Simulation summary

- LaLu3S8 (P1): PBEsol compression modulus 76 GPa